Simulation summary

When TiCr$_6$P$_4$ [P$\bar{6}$m2] is calculated with r²SCAN, the minimum chromium–phosphorus bond distance d$_{min}$ is 2.29 Å and the minimum titanium–phosphorus bond distance d$_{min}$ is 2.65 Å.
We ran r2SCAN-L on Pb$_2$HgSn$_3$S$_6$ [C2/m] and found that its electron effective mass m* is 0.18 m_0.
When Na$_6$CeO$_5$ [I4mm] is calculated with r²SCAN, the minimum cerium–oxygen bond distance d$_{min}$ is 2.22 Å and the minimum sodium–oxygen bond distance d$_{min}$ is 2.23 Å.
We ran r²SCAN on Sc$_2$HfAg [P4/mmm] and found that its position of the reflectivity dip is 400 nm and its reflectance at the local minimum of the reflection spectrum is 46 %.
We ran GGA-PBEsol on Rb$_2$TeS$_2$ [Cmc2$_1$] ((001) in-plane biaxial strain of +3%, no out-of-plane cell relaxation) (remark: without LO-TO splitting) and found that its maximum zone-center phonon frequency (no LO-TO splitting) is 316 1/cm.
We ran r2SCAN+U on KNi(CO$_3$)$_2$ [R$\bar{3}$] and found that its imaginary dielectric function ε$_2$ (interband only) at 3 eV is 0.49 and its imaginary dielectric function ε$_2$ (interband only) at 5 eV is 0.47.
We ran HSE on the point defect O$_{i}$ in NaRhZrO$_4$ [Imma] and found that its (0/1−) acceptor level above the valence band is 1.72 eV, its (0/1−) acceptor level below the conduction band is 1.36 eV, its (1−/2−) double acceptor level above the valence band is 2.27 eV and its (1−/2−) double acceptor level below the conduction band is 0.81 eV.
When MoB-type tungsten monoboride is calculated with r²SCAN, the combined compliance S11 + S12 (0 K) is 1.59 1/TPa, the S$_{13}$ at 0 K is -0.63 1/TPa and the S$_{33}$ at 0 K is 2.18 1/TPa.
When In$_4$SnC$_2$S [P$\bar{6}$m2] is calculated with LDA, the N(E) within ~0.2 eV of E$_F$ is 0.239 states/eV per atom.
When CsScCl$_4$ [Pbcn] is calculated with HSE, the calculated E$_g$ (direct) is 5.61 eV and the calculated electronic band gap E$_g$ with SOC included is 5.60 eV.
We ran r2SCAN with HSE06 band edges on the point defect Pd$_{i}$ in magnesium monoxide (in the growth regime where the defect forms most readily) and found that its E$_{form}$ at the VBM (q = +4) is 4.89 eV, its E$_{form}$ at the VBM (q = +3) is 3.95 eV, its E$_{form}$ at the VBM (q = +2) is 4.44 eV, its E$_{form}$ at the VBM (q = +1) is 6.61 eV, its E$_{form}$ at the VBM (q = 0) is 9.73 eV and its E$_{form}$ at the VBM (q = -1) is 16.85 eV.
We ran HSE on Rb$_2$LiBiF$_6$ [Fm$\bar{3}$m] and found that its calculated band gap E$_g$ is 6.41 eV.
We ran r2SCAN+U on FeRu$_2$O$_6$ [P4$_2$/mnm] and found that its bulk modulus B$_0$ is 231 GPa.
We ran r²SCAN on Sr$_3$ZnPdO$_6$ [R$\bar{3}$c] and found that its bulk modulus B$_0$ is 120 GPa.
We ran G0W0 with spin-orbit coupling on Sr$_2$Bi$_2$O$_5$ [Pnma] and found that its calculated band gap E$_g$ is 3.93 eV.
We ran r²SCAN on Cu$_6$TaNbS$_8$ [P$\bar{4}$m2] and found that its mean Bader charge on copper atoms is 0.48 e, its mean Bader charge on tantalum atoms is 1.86 e, its mean Bader charge on niobium atoms is 1.72 e and its mean Bader charge on sulfur atoms is -0.81 e.